[PBE] orthorhombic intermetallic MnNi2Zn (Pmmm): volume of the conventional unit cell = 48.63 Å³, number of formula units Z = 1
[HSE06] monoclinic intermetallic V2Al3 (C2/m): unit cell volume (Z = 2) = 142.4 Å³
[PBEsol] monoclinic InGaAl2O6 (indium gallium aluminum oxide) (Cm): volume of the unit cell = 219.0 Å³, number of formula units Z = 2
[r2SCAN+rVV10] tetragonal P3BrCl14 (I4/m): unit cell volume (36 atoms) = 906.1 Å³, volume per atom = 25.17 Å³
[PBEsol] orthorhombic Cd2Pb2S3Se (Pmm2): unit cell volume = 243.0 Å³, number of formula units Z = 1, volume per atom = 30.38 Å³
[r2SCAN] orthorhombic Ca2Cu3P4 (calcium copper phosphide) (Ibam): conventional cell volume = 600.5 Å³, number of atoms in the cell = 36
[MACE-MPA-0 (machine-learned potential)] Li2Na3Ag3Se4 (Cm): unit cell volume = 579.8 Å³, number of atoms in the cell = 24
[HSEsol+SOC] CaSF (C2/m): cell volume V = 206.7 Å³, number of formula units Z = 4